| compound | space group | system | theory | remark | result |
|---|---|---|---|---|---|
| Cs2PoI6 | Fm-3m | (110) surface, ending in half a plane of I over Cs2PoI2 | r²SCAN+rVV10 | - | E_surf 0.16 J/m2 |
| Ti2WAl intermetallic | P4/mmm, #123 | neutral aluminum-on-tungsten antisite (AlW), 32-atom supercell | MS-PBEl | - | N(E) within ~0.4 eV of E_F 0.617 states/eV per atom |
| TlCu2IBr2 | P21/m | - | r²SCAN+rVV10 | - | ΔE_hull 5 meV/atom; cohesive energy E_c 3.01 eV atom⁻¹; density ρ 6.39 g/cm³; formation energy E_f calculated with spin–orbit coupling (SOC) -0.466 eV atom⁻¹ |
| Pb2Te2Se | Cmcm, #63 | - | PBEsol | - | atomic volume 30.9 Å3/atom |
| titanium cobalt carbide Ti2Co6C | Fm-3m, #225 | - | r²SCAN | metallic, and in good metals electrons carry most of the heat | B/G 1.98; longitudinal speed of sound 7.11 km/s; speed of sound (transverse waves) 3.91 km/s; average acoustic velocity 4.35 km/s; θ_Debye 591 K; minimum lattice contribution to the thermal conductivity 1.7 W/(m K) |
| CuNi3O4 | Cmmm | - | r²SCAN+U and HSE06 | - | strongest infrared line wavenumber 418 cm-1; intensity of the strongest IR band 1631 km/mol; ΣI_IR 4456 km/mol; highest polar longitudinal optical phonon frequency 612 cm-1 |
| tin iridium chloride SnIrCl5 | P21, #4 | (100) surface | r²SCAN | - | E_surf 0.02 J/m2 |
| molybdenite (MoS2) | P63/mmc, #194 | carbon–oxygen complex (CS–OS) | r²SCAN | C_S–O_S(0) has its parts in two layers; C_S–O_S(-1) has its parts in two layers | acceptor ionization energy (0/−) 0.41 eV |
| rhombohedral LaAlO3 | R-3c, #167 | mobile holes (h⁺) | r²SCAN+SOC | - | (S²σ/τ)_max at T = 300 K 38 ×10¹⁰ W/(m K² s); (S²σ/τ)_max at T = 600 K 69 ×10¹⁰ W/(m K² s); (S²σ/τ)_max at T = 900 K 85 ×10¹⁰ W/(m K² s) |
| potassium cadmium tin sulfide K2CdSnS4 | C2, #5 | +1.6% strain along the [010] axis, no transverse cell relaxation | r²SCAN | - | static dielectric constant κ 8.8 |
| bismuth oxide Bi2O3 | R-3c, #167 | - | r²SCAN | - | V_zz(Bi) -45.4 ×10²¹ V/m²; asymmetry parameter of the electric field gradient at Bi 0.00; absolute value of the nuclear quadrupole coupling constant of bismuth 463 MHz; highest nuclear quadrupole resonance frequency of bismuth 77.2 MHz; V_zz(O) -4.86 ×10²¹ V/m²; asymmetry parameter of the electric field gradient at O 0.19 |
| calcium lanthanum yttrium selenide CaLa2YSe4 | P2/m, #10 | - | r²SCAN+rVV10 | - | number of electrons in occupied 5d states per La atom 2.2; number of electrons in occupied 4f states per La atom 0.2; occupied La 4f band centre relative to E_F -2.51 eV; number of electrons in occupied 4d states per Y atom 2.1; number of electrons in occupied 4p states per Se atom 4.7; occupied Se 4p band centre relative to E_F -4.60 eV |